Calculated properties

1. GaRhSr (space group No. 129): r²SCAN wavelength (dip in reflectance) 500 nm, reflectance (dip in reflectance) 41 %
2. Ca4InO5 (space group I4/m): r²SCAN wavelength (dip in reflectance) 590 nm, reflectance (dip in reflectance) 9 %
3. Hf6BBi2 (space group No. 189): r²SCAN wavelength (dip in reflectance) 420 nm, reflectance (dip in reflectance) 39 %
4. Au6Pd2Ta (space group No. 12): r²SCAN wavelength (dip in reflectance) 630 nm, reflectance (dip in reflectance) 54 %
5. La4SrSe5 (space group No. 12): r2SCAN+rVV10 wavelength (dip in reflectance) 410 nm, reflectance (dip in reflectance) 8 %
6. Rh5MnSc2B2 (space group No. 127): r²SCAN wavelength (dip in reflectance) 430 nm, reflectance (dip in reflectance) 43 %
7. TiHf2C3 (space group No. 164): r²SCAN wavelength (dip in reflectance) 460 nm, reflectance (dip in reflectance) 39 %
8. RhNa2P2 (space group No. 127): r²SCAN wavelength (dip in reflectance) 700 nm, reflectance (dip in reflectance) 21 %
9. Ru2ThGe2 (space group No. 139): r²SCAN wavelength (dip in reflectance) 420 nm, reflectance (dip in reflectance) 40 %
10. CuTi2Se4 (space group Fd-3m): r²SCAN wavelength (dip in reflectance) 420 nm, reflectance (dip in reflectance) 24 %
11. NiCo (space group No. 187): r²SCAN wavelength (dip in reflectance) 660 nm, reflectance (dip in reflectance) 65 %
12. AuRh3Y4 (space group No. 123): r²SCAN wavelength (dip in reflectance) 490 nm, reflectance (dip in reflectance) 32 %